DFT results

With DFT-PBEsol, we obtain for Ti3Hf3CN2 (P31m, #157) a formation enthalpy of -1.11 eV/atom.
Calculations on In3CuSr (I4mm, #107) with DFT-r2SCAN yield a formation enthalpy of -0.39 eV/atom.
Calculations on Ga3InTeSe3 (Cm, #8) with SCAN+rVV10 (remark: doubtful: it includes the strain energy of another functional's geometry) yield a formation enthalpy of -0.49 eV/atom.
With DFT-r2SCAN, we obtain for In4ScSrO8 (R3m, #160) a formation enthalpy of -2.25 eV/atom.